First-principles data

Q: What does Boltzmann equation in r2SCAN, with Al's mass set to 114.8 give for rhombohedral InAl(BO₃)₂ in R3̄, #148 (temperature: 300, mass of: Al, mass: 114.8)?
A: The Tr(κph)/3 at T = 300 K from the phonon Boltzmann equation at the r2SCAN level, with one atomic species assigned a different mass is 17.77 W/(m K), the maximum directional κL at 300 K from the r2SCAN phonon Boltzmann transport equation with one element's mass modified is 18.29 W/(m K), the smallest principal component of the lattice thermal conductivity tensor at 300 K from the Boltzmann transport equation with r²SCAN and a modified mass for one element is 16.71 W/(m K), the lattice thermal conductivity anisotropy κ_max/κ_min at 300 K with one element's mass changed (BTE, r2SCAN) is 1.09, the orientationally averaged lattice thermal conductivity κl at 300 K with monoisotopic elements and mass substitution on one species (Peierls–Boltzmann equation, r2SCAN) is 17.93 W/(m K) and the mean fractional linewidth ⟨Γ/ω⟩ at T = 300 K from the phonon BTE (r2SCAN, one element assigned a different mass) is 0.94 %.

Q: What does Boltzmann equation in r2SCAN, with V's mass set to 180.9 give for LaVN3 in C2/m (temperature: 300, grain: 20, mass of: V, mass: 180.9)?
A: The Tr(κph)/3 at T = 300 K from the phonon Boltzmann equation at the r2SCAN level, with one atomic species assigned a different mass is 1.77 W/(m K), the maximum directional κL at 300 K from the r2SCAN phonon Boltzmann transport equation with one element's mass modified is 2.03 W/(m K), the smallest principal component of the lattice thermal conductivity tensor at 300 K from the Boltzmann transport equation with r²SCAN and a modified mass for one element is 1.50 W/(m K), the lattice thermal conductivity anisotropy κ_max/κ_min at 300 K with one element's mass changed (BTE, r2SCAN) is 1.35, the orientationally averaged lattice thermal conductivity κl at 300 K with monoisotopic elements and mass substitution on one species (Peierls–Boltzmann equation, r2SCAN) is 1.77 W/(m K) and the mean fractional linewidth ⟨Γ/ω⟩ at T = 300 K from the phonon BTE (r2SCAN, one element assigned a different mass) is 6.42 %.

Q: What does Boltzmann equation in r2SCAN, with Rh's mass set to 58.9 give for hexagonal Sr₃Rh(CN)₃ in P6₃/m, #176 (temperature: 300, mass of: Rh, mass: 58.9)?
A: The Tr(κph)/3 at T = 300 K from the phonon Boltzmann equation at the r2SCAN level, with one atomic species assigned a different mass is 1.81 W/(m K), the maximum directional κL at 300 K from the r2SCAN phonon Boltzmann transport equation with one element's mass modified is 2.55 W/(m K), the smallest principal component of the lattice thermal conductivity tensor at 300 K from the Boltzmann transport equation with r²SCAN and a modified mass for one element is 1.43 W/(m K), the lattice thermal conductivity anisotropy κ_max/κ_min at 300 K with one element's mass changed (BTE, r2SCAN) is 1.78, the orientationally averaged lattice thermal conductivity κl at 300 K with monoisotopic elements and mass substitution on one species (Peierls–Boltzmann equation, r2SCAN) is 1.81 W/(m K) and the mean fractional linewidth ⟨Γ/ω⟩ at T = 300 K from the phonon BTE (r2SCAN, one element assigned a different mass) is 5.10 %.

Task: estimate the Boltzmann equation in r2SCAN+rVV10, with Cl's mass set to 127 result for monoclinic WSeCl₃ in C2/m, #12 (temperature: 300, mass of: Cl, mass: 127.0) (remark: relaxed again to an a axis 11% shorter than its try's).
Answer: Tr(κph)/3 at T = 300 K from the phonon Boltzmann equation at the r2SCAN level, with one atomic species assigned a different mass 2.12 W/(m K), maximum directional κL at 300 K from the r2SCAN phonon Boltzmann transport equation with one element's mass modified 5.06 W/(m K), smallest principal component of the lattice thermal conductivity tensor at 300 K from the Boltzmann transport equation with r²SCAN and a modified mass for one element 0.59 W/(m K), lattice thermal conductivity anisotropy κ_max/κ_min at 300 K with one element's mass changed (BTE, r2SCAN) 8.53, orientationally averaged lattice thermal conductivity κl at 300 K with monoisotopic elements and mass substitution on one species (Peierls–Boltzmann equation, r2SCAN) 2.18 W/(m K) and mean fractional linewidth ⟨Γ/ω⟩ at T = 300 K from the phonon BTE (r2SCAN, one element assigned a different mass) 1.56 %

Q: What does Boltzmann equation in r2SCAN+rVV10, with Se's mass set to 29.3 give for CdI2-type HfSe₂ (temperature: 300, mass of: Se, mass: 29.3)?
A: The Tr(κph)/3 at T = 300 K from the phonon Boltzmann equation at the r2SCAN level, with one atomic species assigned a different mass is 11.81 W/(m K), the maximum directional κL at 300 K from the r2SCAN phonon Boltzmann transport equation with one element's mass modified is 16.37 W/(m K), the smallest principal component of the lattice thermal conductivity tensor at 300 K from the Boltzmann transport equation with r²SCAN and a modified mass for one element is 2.67 W/(m K), the lattice thermal conductivity anisotropy κ_max/κ_min at 300 K with one element's mass changed (BTE, r2SCAN) is 6.12, the orientationally averaged lattice thermal conductivity κl at 300 K with monoisotopic elements and mass substitution on one species (Peierls–Boltzmann equation, r2SCAN) is 11.91 W/(m K) and the mean fractional linewidth ⟨Γ/ω⟩ at T = 300 K from the phonon BTE (r2SCAN, one element assigned a different mass) is 4.14 %.